First-principles data

According to r2SCAN meta-GGA, the titanium tin oxide TiSnO4 (P2/c) has a cell volume V of 132.2 Å³ and a number of formula units Z of 2.
At the r²SCAN+rVV10 level, Mg3ZnO4 (Pm-3m) shows a unit cell volume of 74.80 Å³ and a number of formula units Z of 1.
According to PET-OMat-S+D3(BJ) (machine-learned potential), Hg2ZnCd3S2Se4 (P1) has a cell volume (12 atoms) of 319.7 Å³ and a volume per atom of 26.65 Å³.
At the HSE06 hybrid DFT level, PbTaNO2 (P4mm) shows a unit cell volume of 68.91 Å³ and a number of atoms in the cell of 5.
At the HSE06 hybrid DFT level, Cs4Ca2Cl4IBr3 (Amm2) shows a unit cell volume of 1106 Å³, a number of formula units Z of 2 and a volume per atom of 39.50 Å³.
According to r²SCAN+rVV10, the iron niobium antimonide Fe2NbSb (Pmn2_1) has a unit cell volume (Z = 2) of 126.0 Å³.
According to HSEsol, the lead magnesium aluminum telluride Pb7MgAl16Te32 (I422) has a conventional cell volume of 3443 Å³, a number of formula units Z of 2 and a volume per atom of 30.74 Å³.
According to r2SCAN meta-GGA, La4Au4O11(OH) (P1) has a unit-cell volume (Z = 1) of 306.2 Å³.
According to PET-OMat-S+D3(BJ) (machine-learned potential), SnS2 (tin(IV) sulfide) (Fd-3m) has a unit cell volume of 1104 Å³ and a number of formula units Z of 16.
According to EAM (force field), the Co-Ni-Cu compound CoNiCu (I4mm) has a unit cell volume (6 atoms) of 67.61 Å³.
According to HSE06 hybrid DFT, Sr2Lu2AgAuS6 (Amm2) has a volume of the conventional unit cell (Z = 2) of 539.2 Å³.
According to DFT (PBEsol), NiAs-type chromium monotelluride has a unit-cell volume of 83.44 Å³ and a number of formula units Z of 2.
At the DFT (PBE) level, the Ag-Cu-Sn compound AgCuSn (I4/mmm) shows a conventional cell volume (12 atoms) of 228.4 Å³.
At the r²SCAN+U level, the copper iron oxide Cu3Fe2O6 (Im-3m) shows a unit cell volume (Z = 4) of 545.2 Å³.
According to PET-MAD-S 1.6 (machine-learned potential), the hafnium tantalum palladium antimonide HfTaPdSb3 (I2_12_12_1) has a cell volume V of 509.7 Å³ and a number of atoms in the cell of 24.
According to r2SCAN meta-GGA, the Ta-Ru-Pt compound TaRuPt (I4mm) has a unit cell volume of 95.34 Å³ and a number of atoms in the cell of 6.